Simulation summary

## triclinic MgNa$_{3}$O$_{6}$Ru$_{2}$ [P$\bar{1}$]
r²SCAN results
MFA critical temperature T$_{c}$: 256 K
asymptotic Curie temperature: 223 K

## monoclinic CaCu$_{2}$O$_{6}$Sr$_{3}$ [Cm]
r²SCAN results
MFA critical temperature T$_{c}$: 470 K
asymptotic Curie temperature: -353 K
magnon band width: 494 meV
fastest spin-wave speed: 280 km/s